DFT results

formula & symmetry & theory & remark & total magnetic moment [μB/formula unit] \\
\hline
V$_2$SSe$_3$ & Pmn2$_1$, No. 31 & rev-vdW-DF2 & another spin order may be lower & 1.09 \\
MnPd$_{12}$Au$_3$ & P4/mmm, No. 123 & r2SCAN & - & 7.2 \\
Ca3TbAu2As4 & R-3m & r2SCAN & 4f moments left out & 0.00 \\
Ca$_2$La$_3$Sn$_4$ & P2$_1$/c, No. 14 & r2SCAN & - & 0.88 \\
NaCl2 & C2/m & r2SCAN & - & 0.00 \\
TeSe$_2$ & C2, No. 5 & r2SCAN+D4 & - & 0.00 \\
Sr$_{23}$HgZr$_4$O$_{32}$ & Amm2, No. 38 & r2SCAN & - & 0.00 \\
FeCo$_5$ & P$\bar{6}$2m, No. 189 & WC & - & 10.10 \\
zinc polonide & P6$_3$mc, No. 186 & r2SCAN+rVV10 & - & 0.00 \\
NbVO$_4$ & Cmcm, No. 63 & optB88-vdW & another spin order may be lower & 2.00 \\
GeCr2SiTe6 & R3 & vdW-DF2 & another spin order may be lower & 6.0 \\
Rb$_2$MnMoBr$_6$ & P2/c, No. 13 & r2SCAN+U+rVV10 & - & 0.00 \\
MgTe & Pm-3m & HSE06 & - & 0.00 \\
Zr$_3$Fe$_8$Zn & R3m, No. 160 & r2SCAN & - & 14.95 \\
PtGa$_2$SiS$_6$ & P4$_2$/m, No. 84 & HSE06+D3 & - & 0.00 \\
Sr2Mn3Au6 & C2/c & PBE & - & 0.00 \\